{"formula": "cesium silver telluride (CsAgTe2)", "sg": "C2/m, No. 12", "xc": "r²SCAN+rVV10", "5p orbital population per Cs atom (occupied states)": 6.0, "mean energy of the filled cesium 5p states measured from the valence band edge [eV]": -8.98, "4d orbital population per Ag atom (occupied states)": 9.9, "mean energy of the filled silver 4d states measured from the valence band edge [eV]": -4.35, "5s orbital population per Te atom (occupied states)": 1.8, "mean energy of the filled tellurium 5s states measured from the valence band edge [eV]": -11.24}
{"formula": "Al2Ti2O7", "sg": "P1", "xc": "r²SCAN", "magnetization M [Bohr magnetons per atom]": 0.00}
{"formula": "intermetallic BaSn2", "sg": "Pnma, No. 62", "xc": "HISS", "remark": "doubtful", "calculated min. direct gap [eV]": 0.746}
{"formula": "La5GeS5", "sg": "C2/m", "xc": "r²SCAN+rVV10", "L* (CIELAB colour)": 51, "a*": 3, "CIE 1976 b* coordinate": -4, "colour coordinate C* (CIELAB)": 5}